Computed values

rhombohedral RbTl2AsBr6 (R-3); r2SCAN+rVV10; average Bader volume per Rb atom: 28.9 Å³; average Bader volume per Tl atom: 36.0 Å³; average Bader volume per As atom: 15.6 Å³; average Bader volume per Br atom: 38.6 Å³
chalcopyrite Ga0.5Al0.5N, -2.25% (001) biaxial strain, out-of-plane dimension fixed; DD-r2SCANH; theoretical E_g (direct): 5.278 eV
rhombohedral MnPtF6 (R-3); r2SCAN+U; shear modulus μ: 21.3 GPa; Young modulus: 51.4 GPa; ν: 0.21; crystallographic density D_x: 5.71 g/cc; bulk modulus −V(∂P/∂V): 25.7 GPa; A_U: 4.2; vs expt.: density = 5.64 g/cm³ (LiSbF6 type, powder)
cristobalite-type boron orthophosphate (I-4), B self-interstitial; r2SCAN with HSE06 band edges; number of unpaired electrons (q = +3): 0.00; number of unpaired electrons (q = +1): 0.00; number of unpaired electrons (q = 0): 1; number of unpaired electrons (q = -1): 0.00; number of unpaired electrons (q = -2): 1; number of unpaired electrons (q = -3): 0.00
trigonal SrIn2ZrN4 (P-3m1); r2SCAN meta-GGA; theoretical VBM–CBM gap: 0.75 eV
orthorhombic ordered Sn0.5Si0.5O2 (Pmma); MACE-MPA-0 (machine-learned potential); volume per atom: 22.7 Å^3/atom
monoclinic Si3C2 (Cm), +1.6% biaxial strain parallel to (001); r2SCAN meta-GGA; cell length a: 18.26 angstrom; unit cell dimension b: 2.986 angstrom; c lattice constant: 4.616 angstrom; crystallographic density D_x: 2.957 g/cc; average distance from each atom to its closest neighbor: 1.867 angstrom; shortest bond length from Si to its first coordination sphere: 1.848 angstrom
PdP2O6 (Pmna), +3% uniaxial strain along [100], other dimensions held; HSE06 hybrid DFT; average distance from each atom to its closest neighbor: 1.572 angstrom; shortest bond length from O to its first coordination sphere: 1.492 angstrom; maximum first-shell O–neighbour separation r_max: 1.593 angstrom
orthorhombic Sr2Al6O11 (Pnnm), Er-on-Sr substitution, 4g (0.04, 0.15, 0), in the defect's most favourable growth limit; r2SCAN with HSE06 band edges (remark: further charges may be stable); midgap formation energy: 0.34 eV
orthorhombic LiPbPO4 (Pna2_1); HSE06 hybrid DFT; theoretical direct gap E_g^dir: 5.16 eV; theoretical electronic band gap E_g with SOC included: 4.46 eV; theoretical spin-orbit-corrected direct band-gap energy: 4.83 eV
orthorhombic NiIr3 (Imm2); r2SCAN meta-GGA; orbital-resolved DOS at E_F for Ni 3d (eV⁻¹ per Ni atom): 1.07; orbital-resolved DOS at E_F for Ir 5d (eV⁻¹ per Ir atom): 0.72
rhombohedral YPd4ZnAl2 (R-3m); r2SCAN meta-GGA; spectral extent of optical hyperbolicity: 0.00 eV; interband ε_2 averaged over 800–2500 nm: 43
rhombohedral YSc2Cu9 (R-3m); r2SCAN meta-GGA; resistivity × MFP, worst axis: 11.5 ×10⁻¹⁶ Ω m²
cubic Ti3AuC (Pm-3m), B-on-C substitution, on 1 of 8 sublattice sites; r2SCAN meta-GGA; cell length a: 4.173 angstrom; mean dopant-site bond length (CN = 6): 2.109 angstrom; relative change in volume per atom: 0.687 %
indium monophosphide (InP), Hf diffusing interstitially, 2+ charge state; RPA+ on HSE06's orbitals; ΔE_m for three-dimensional migration: 1.30 eV
La4Sb2S3 (P-3m1); PET-OMAD-S+D3(BJ) (machine-learned potential); bulk modulus B_0: 52 GPa
monoclinic CeZnB5O10 (P2_1/c); r2SCAN+U; average Bader volume per Ce atom: 16.7 Å³; average Bader volume per Zn atom: 9.5 Å³; average Bader volume per B atom: 1.3 Å³; average Bader volume per O atom: 12.5 Å³
orthorhombic CaScAgTe3 (Cmcm); DFT (PBEsol) (remark: doubtful: the gap is so narrow that the bands may be inverted); hole effective mass (harmonic mean over directions): 0.233 m_0
TlAg2CrCl8 (P2/m); r2SCAN+U+rVV10; electron effective mass at 3° from [101]: 0.36 m_0; electron effective mass along the b axis: 0.52 m_0; electron effective mass at 6° from [10−1]: 1.5 m_0
Ca2MgIr2Al (Ibam); r2SCAN meta-GGA; absorptive part of the interband relative permittivity at 3 eV: 12; absorptive part of the interband relative permittivity at 5 eV: 4.2
maricite-type AgMnVO4; r2SCAN+U; V–O nearest-neighbor distance: 1.70 angstrom; Mn–O nearest-neighbor distance: 2.09 angstrom; Ag–O nearest-neighbor distance: 2.30 angstrom
tetragonal lanthanum iron oxyarsenide; r2SCAN meta-GGA; electron effective mass m*: 0.87 m_0
weberite-type Ba2U2O7; r2SCAN+U; 1D u_rms(Ba) at 0 K: 0.040 angstrom; 1D u_rms(U) at 0 K: 0.026 angstrom; 1D u_rms(O) at 0 K: 0.063 angstrom
rhombohedral KLi2BiCl6 (R-3); r2SCAN+rVV10; ⟨q_Bader⟩(K): 0.88 e; ⟨q_Bader⟩(Li): 0.91 e; ⟨q_Bader⟩(Bi): 1.76 e; ⟨q_Bader⟩(Cl): -0.74 e
TlBe2PuF8 (P-1); r2SCAN+U; size of the spin moment per plutonium atom with spin-orbit interaction included: 4.27 μB; net spin magnetic moment including spin–orbit interaction: 4.86 μB per formula unit
cubic HfWMn4 (F-43m); SevenNet-l3i5 (machine-learned potential) (remark: without LO-TO splitting); highest optical phonon frequency at Γ: 307 cm⁻¹
Cd(0001)/1L MoS2 contact; r2SCAN+rVV10 with HSE06 band edges (remark: this method failed a lab check: a barrier's change between two contacts, against spectra); Φ_Bn: 0.227 eV; Φ_Bp: 1.85 eV
Ti2CoGa3 (P63/mmc), (10-10) surface, 8.7 Å film; DFT-LDA (remark: doubtful); electron work function: 3.96 eV
rhombohedral KNaBa2Br6 (R3); SCAN0; theoretical VBM–CBM gap: 6.68 eV
tetragonal BeAs2 (I4_122), (211)-oriented surface; r2SCAN meta-GGA (remark: may be polar); E_surf: 0.48 J m-2
triclinic Ba3Si2B6O16 (P-1); r2SCAN meta-GGA; E_g (r2SCAN, no SOC): 6.25 eV
rhombohedral PbSnTe2 (R-3m); r2SCAN+rVV10; volume per atom: 33.0 Å^3/atom